Compound & Space group & System & Functional & Remark & Result \\
\hline
NaTa$_3$O$_8$ & No. 72 & substitutional carbon on the oxygen site (C$_{O}$), Wyckoff position 16k (0.19, 0.36, 0.3), at the defect's most favourable chemical potential limit & r2SCAN with HSE06 band edges & further charges may be stable & ΔE$_f$(q = +4) with the Fermi energy at the VBM -7.31 eV; ΔE$_f$(q = +3) with the Fermi energy at the VBM -4.33 eV; ΔE$_f$(q = +2) with the Fermi energy at the VBM -1.73 eV; ΔE$_f$(q = +1) with the Fermi energy at the VBM 1.32 eV; ΔE$_f$(q = 0) with the Fermi energy at the VBM 4.16 eV; ΔE$_f$(q = -1) with the Fermi energy at the VBM 7.62 eV \\
Ti$_2$RhIrAs$_2$ & No. 6 & titanium vacancy (V$_{Ti}$), 1a (0, 0, 0), allowed μ$_i$ giving the lowest defect ΔH$_f$ & r2SCAN with HSE06 band edges & - & ΔE$_f$(q = -3) with the Fermi energy at the VBM 4.24 eV; ΔE$_f$(q = -4) with the Fermi energy at the VBM 5.08 eV \\
ZnP2S6 & C2/c & S on Zn's site, in the growth that favours it most & r2SCAN with HSE06 band edges & further charges may be stable & ΔE$_f$(q = +1) with the Fermi energy at the VBM 1.07 eV; ΔE$_f$(q = 0) with the Fermi energy at the VBM 1.17 eV; ΔE$_f$(q = -1) with the Fermi energy at the VBM 3.01 eV; ΔE$_f$(q = -2) with the Fermi energy at the VBM 5.18 eV \\
ZnSiAsP & No. 9 & hydrogen interstitial (H$_{i}$), growth conditions giving the lowest defect formation energy & r2SCAN with HSE06 band edges & - & ΔE$_f$(q = +1) with the Fermi energy at the VBM 0.94 eV; ΔE$_f$(q = -1) with the Fermi energy at the VBM 2.99 eV \\
Tb$_3$ONSe$_2$ & No. 12 & substitutional arsenic on the selenium site (As$_{Se}$), 4i site, fractional coordinates 0.37, 0, 0.53, growth regime where this defect forms most readily & r2SCAN with HSE06 band edges & further charges may be stable & ΔE$_f$(q = 0) with the Fermi energy at the VBM 1.43 eV; ΔE$_f$(q = -1) with the Fermi energy at the VBM 2.59 eV \\
ZnWN$_2$ & No. 194 & substitutional carbon on the nitrogen site (C$_{N}$), host decomposition products as atomic reservoirs & r2SCAN with HSE06 band edges & - & ΔE$_f$(q = 0) with the Fermi energy at the VBM 1.24 eV; ΔE$_f$(q = -1) with the Fermi energy at the VBM 1.25 eV \\
fergusonite LuNbO$_4$ & No. 15 & substitutional magnesium on the lutetium site (Mg$_{Lu}$), growth conditions giving the lowest defect formation energy & r2SCAN with HSE06 band edges & - & ΔE$_f$(q = -1) with the Fermi energy at the VBM 3.19 eV \\
SrSbS$_2$F & No. 2 & antimony vacancy (V$_{Sb}$), 2i site, fractional coordinates 0.27, 0.6, 0.63, growth regime where this defect forms most readily & r2SCAN+rVV10 with HSE06 band edges & - & ΔE$_f$(q = +1) with the Fermi energy at the VBM -0.04 eV; ΔE$_f$(q = -1) with the Fermi energy at the VBM 1.90 eV \\
orthorhombic CZGS & - & Cr replacing Zn (CrZn), optimal growth conditions for forming the defect & r2SCAN with HSE06 band edges & - & ΔE$_f$(q = +2) with the Fermi energy at the VBM 1.12 eV; ΔE$_f$(q = +1) with the Fermi energy at the VBM 0.56 eV; ΔE$_f$(q = 0) with the Fermi energy at the VBM 1.18 eV; ΔE$_f$(q = -1) with the Fermi energy at the VBM 2.60 eV \\
La$_3$BeAlS$_7$ & No. 173 & aluminum vacancy (V$_{Al}$), growth conditions giving the lowest defect formation energy & r2SCAN with HSE06 band edges & further charges may be stable & ΔE$_f$(q = -1) with the Fermi energy at the VBM 2.25 eV; ΔE$_f$(q = -3) with the Fermi energy at the VBM 3.42 eV \\
ordered MoSe$_{1.5}$S$_{0.5}$ & No. 156 & substitutional nitrogen on the selenium site (N$_{Se}$), 1b site (1/3, 2/3, 0.87), under the growth conditions most favorable for the defect & r2SCAN+rVV10 with HSE06 band edges & - & ΔE$_f$(q = 0) with the Fermi energy at the VBM 1.53 eV; ΔE$_f$(q = -1) with the Fermi energy at the VBM 1.76 eV \\
NbO$_2$ & No. 88 & hydrogen interstitial (H$_{i}$), growth conditions giving the lowest defect formation energy & r2SCAN with HSE06 band edges & - & ΔE$_f$(q = +1) with the Fermi energy at the VBM 0.59 eV; ΔE$_f$(q = -1) with the Fermi energy at the VBM 2.71 eV \\